DFT results

## Cs2Eu(CO3)2 (R-3m)
HSE06 hybrid DFT results
computed direct gap Eg^dir: 3.00 eV

## HoPSe₂S₂ (P-1, #2)
HSE06 hybrid DFT results
remark: 4f levels left out
computed direct gap Eg^dir: 2.71 eV

## CaAg₂Se₂ (P-3m1, #164)
HSE06 hybrid DFT results
computed direct gap Eg^dir: 1.52 eV

## K₄H₃F (Pm-3m, #221)
r2SCAN meta-GGA results
computed direct gap Eg^dir: 3.89 eV